First-principles data

Formula; Space group; System; Functional; Remark; Result
YAgSe2; P2/m; -; rMS-RPBEl; doubtful; electron effective mass m* 0.51 m_e
GeRuS; Pmn2_1, no. 31; -; r2SCAN meta-GGA; -; "RMS atomic displacement (S, a axis, 298 K) 0.063 Å; RMS atomic displacement (S, b axis, 298 K) 0.062 Å; root mean square atomic displacement (S, ∥ c, 298 K) 0.058 Å"
KCdIrCl6; P312; -; r2SCAN+rVV10; -; "ΔE_hull 29 meV/atom; cohesive energy per atom 3.29 eV atom⁻¹; volumetric mass density 3.80 g/cm^3; SOC-corrected formation energy -1.328 eV atom⁻¹"
YCa2SrSe4; P2/m, no. 10; -; r2SCAN+rVV10; -; ρ × λ (worst axis) 34.5 ×10⁻¹⁶ Ω m²
AgCu4Y; F-43m, no. 216; -; r2SCAN meta-GGA; -; computed electronic band gap 0.0 eV
Zn6Fe; Fm-3m, no. 225; +3% biaxial strain in the (111) plane, other dimensions held; EV93; doubtful; largest local magnetic moment (spin contribution) 1.774 Bohr magnetons
Sc4Ba3O9; R-3, no. 148; holes in the valence band; HSE06 + SOC; -; "thermoelectric power at 900 K and a carrier density of 1e+18 cm⁻³ 807 μV/K; thermoelectric power at 900 K and a carrier density of 1e+19 cm⁻³ 609 μV/K; thermoelectric power at 900 K and a carrier density of 1e+20 cm⁻³ 412 μV/K; thermoelectric power at 900 K and a carrier density of 1e+21 cm⁻³ 228 μV/K"
Zn2Sr2As3; C2/m, no. 12; -3.6% biaxial strain in the (001) plane, other dimensions held; r2SCAN meta-GGA; -; "elastic strain energy 29.85 meV/atom; mean in-plane stress (negative in compression) -5.833 GPa"